Q: What does r2SCAN+rVV10 give for C10H18CaCl2N2O4 (#14)?
A: The shear modulus is 8.3 GPa, the Young's modulus is 22.1 GPa, the Poisson ratio is 0.33, the density is 1.65 g/cm³, the hydrostatic bulk modulus is 21.5 GPa and the universal anisotropy index is 0.82.

Q: What does r2SCAN with HSE06 band edges give for an oxygen-site vacancy in BiMgVO5 (#14) (4e site, x = 0.24, y = 0.03, z = 0.98, in the growth limit that most favours the defect) (remark: further charges may be stable)?
A: The formation energy with Fermi level in mid gap is 1.01 eV.

Task: estimate the r2SCAN with hybrid band edges result for 4H-SiC with a Si0.9Zr0.1O1.22N0.52 overlayer (remark: a learned potential made the glass; this method failed a lab check: barrier for electrons).
Answer: electron barrier 2.279 eV

Task: estimate the r2SCAN with HSE06 band edges result for a lanthanum antisite on the yttrium site in LaY3O6 (#5) (Wyckoff site 4c, atomic coordinates 0.24, 0.28, 0.74) (remark: further charges may be stable).
Answer: transition level above valence band (0/-1) 4.86 eV and transition level below conduction band (0/-1) 0.33 eV

Task: estimate the DFT (r2SCAN) result for Li3NbO4 (trilithium niobate) (#31) (remark: signs depend on the cell's orientation).
Answer: piezoelectric strain coefficient (d15) -3.4 pC/N, piezoelectric strain coefficient (d24) -4.4 pC/N, piezoelectric strain coefficient (d31) -14.6 pC/N, piezoelectric strain coefficient (d32) -14.4 pC/N and piezoelectric strain coefficient (d33) 43.0 pC/N

Q: What does DD-r2SCANH with spin-orbit coupling give for Ba3Te2O9 (#194)?
A: The excess of the least direct gap over the band gap by DD-r2SCANH is 0.00 eV.

Q: What does hybrid DFT (HSE06) give for IrAu2 (#139)?
A: The magnetic moment is 0.40 μB/atom.

Task: estimate the hybrid DFT (HSE06) result for La3BeInS7 (#173).
Answer: electronic permittivity 6.15, refractive index 2.48, birefringence 0.014, reflectance below the gap 0.181 and electronic polarisability 42.2 Å³ per formula unit

Task: estimate the r2SCAN+rVV10 result for Na3Mn2Te4 (#15).
Answer: states at the Fermi level 0.10 per eV per atom

Task: estimate the r2SCAN+rVV10 result for MoSeTe on ZnPS3.
Answer: binding energy 15.29 meV/Å², spacing 3.738 Å and interface dipole 0.048 eV

Task: estimate the BLYP result for calcite-type cobaltous carbonate.
Answer: isotropic shear modulus 46.0 GPa, isotropic Young's modulus 121 GPa, isotropic Poisson's ratio 0.312, elastic constant C11 204 GPa, elastic constant C12 100 GPa and elastic constant C13 63.0 GPa

Task: estimate the DFT (r2SCAN) result for LaRh2IrB (#123).
Answer: calculated band gap with spin-orbit coupling 0.00 eV